DFT results

Compound  Symmetry  System  Method  Calculated min. direct gap [eV]
Hf2Sn3S10  C2/m  on the lattice of Hf2Sn3Se10  HSE06+D3(BJ)  1.475
Mg4S2SeTe  No. 8  -  hybrid DFT (HSE06)  2.920
In2GaP2As  I-4m2  +1.5% biaxial strain in the (001) plane  GLLB-SC  0.972
PtCsO6I  No. 149  -  GW (G0W0@PBEsol)  3.933